First-principles data

r2SCAN meta-GGA gives tetragonal HfTi2Ni4Sb4 (I-42m) a high-frequency relative permittivity of 19.3, an ionic dielectric constant ε_ion of 4.84, a refractive index of 4.39, a linear birefringence of 0.033, a sub-bandgap reflectance of 0.395 and an electronic dipole polarizability of 42.4 Å³ per formula unit.